{"formula": "tetragonal Fe₅Ni₂", "sg": "I4/mmm", "xc": "Meep, on r2SCAN", "WGP extinction ratio at 365 nm [dB]": 30.0, "wire-grid transmittance T at λ = 365 nm [%]": 67}
{"formula": "orthorhombic Y₂B₄C", "sg": "Pbam", "xc": "Meep, on r2SCAN", "WGP extinction ratio at 365 nm [dB]": 20.6, "wire-grid transmittance T at λ = 365 nm [%]": 66}